Computed values

Formula	Space group	Functional	Volume [Å³ per atom]
rhombohedral RbBrCl$_{2}$	R-3m, no. 166	r2SCAN meta-GGA	30.6
cubic MgRhPdSn	F-43m, no. 216	r2SCAN meta-GGA	16.1